## rhombohedral calcium thorium uranium nitride (Ca4Th3UN8) (R-3m)
r²SCAN results
energy above the ground-state hull: 38 meV atom⁻¹
cohesive energy per atom: 5.96 eV per atom
DOS at the Fermi level: 0.31 per eV per atom
γ_band: 11.5 mJ/(mol K²)
crystal density: 7.67 g/cc
formation energy E_f calculated with spin–orbit coupling (SOC): -1.603 eV per atom

## tetragonal Y-Mg-Zr-Au compound YMg2ZrAu4 (P4/mmm)
r²SCAN results
energy above the ground-state hull: 0.0 meV atom⁻¹
cohesive energy per atom: 4.10 eV per atom
DOS at the Fermi level: 0.51 per eV per atom
γ_band: 9.68 mJ/(mol K²)
crystal density: 10.76 g/cc
formation energy E_f calculated with spin–orbit coupling (SOC): -0.755 eV per atom

## RuSi (Pnma)
r²SCAN results
energy above the ground-state hull: 83 meV atom⁻¹
cohesive energy per atom: 6.06 eV per atom
DOS at the Fermi level: 0.64 per eV per atom
γ_band: 3.02 mJ/(mol K²)
crystal density: 7.99 g/cc
experimental value: RuSi (cubic): density = 8.246 g/cm³

## perovskite PrGaO3
r2SCAN, harmonic results
upper bound over lower bound of the lowest forbidden phonon frequency range (DFT-r2SCAN, 1 if there is none): 1.03
zero-point vibrational energy (ZPVE) from the r2SCAN meta-GGA: 60.5 meV atom⁻¹
lattice vibrational entropy (r2SCAN, T = 298 K): 103.0 J/(mol K)

## Cu5Sn4
r²SCAN results
ΔV/V on formation from the elements: -6.04 %
energy of formation ΔEf: -25.38 kJ/mol
signed distance to the convex hull of competing phases (negative if stable): 14.4 kJ/mol

## cubic Ba-Pd-Ag compound Ba12Pd6Ag (Im-3)
r²SCAN results
energy above the ground-state hull: 44 meV atom⁻¹
cohesive energy per atom: 3.13 eV per atom
DOS at the Fermi level: 0.48 per eV per atom
γ_band: 21.7 mJ/(mol K²)
crystal density: 5.22 g/cc

## trigonal bismuth cobalt osmium oxide (BiCoOsO6) (P312)
r2SCAN+U results
energy above the ground-state hull: 53 meV atom⁻¹
DOS at the Fermi level: 0.44 per eV per atom
γ_band: 9.27 mJ/(mol K²)
crystal density: 8.51 g/cc
formation energy E_f calculated with spin–orbit coupling (SOC): -1.191 eV per atom

## tetragonal NbCuGeSi (P4/nmm)
r²SCAN results
energy above the ground-state hull: 24 meV atom⁻¹
cohesive energy per atom: 5.09 eV per atom
DOS at the Fermi level: 0.20 per eV per atom
γ_band: 1.88 mJ/(mol K²)
crystal density: 7.33 g/cc